r²SCAN+rVV10 predicts that a film of Sr (001) on CaF2 (111) has a spacing of 2.41 Å.